r2SCAN predicts that β-zinc pyrovanadate (+3.6% shear strain between [010] and [100]) (remark: doubtful: the cells may differ in a second way, such as a distortion that only some of them made, so their differences needn't come from the stated change) has an electron effective mass m* of 1.45 m0.
r2SCAN predicts that thallium tungstate (Tl₂WO₄) (P3̄m1) has an electron effective mass m* of 1.10 m0.
TASK gives KSnH (P2₁/m) an electron effective mass m* of 0.21 m0.
r²SCAN+rVV10 predicts that NaAgTiCl6 (P312) has an electron effective mass m* of 5.90 m0.
r2SCAN gives BeCu₂Br₄ (I4̄2m) an electron effective mass m* of 0.28 m0.
r2SCAN predicts that NaAg₂HCl₄ (Fmm2) has an electron effective mass m* of 0.35 m0.
r2SCAN predicts that pyrochlore sodium antimonate has an electron effective mass m* of 0.31 m0.
r²SCAN+D3(BJ) predicts that In₄AlP₃As₂ (I4̄m2) has an electron effective mass m* of 0.08 m0.
r2SCAN predicts that Sr₂CuNpS₅ (Cmc2₁) has an electron effective mass m* of 7.20 m0.
r²SCAN+rVV10 gives Hf(HPO₃)₂ (P3̄) an electron effective mass m* of 0.99 m0.
r2SCAN gives Cs4Mg3CdF12 (R-3m) an electron effective mass m* of 0.81 m0.
r2SCAN predicts that SrGe2B2O8 (Pnma) has an electron effective mass m* of 0.54 m0.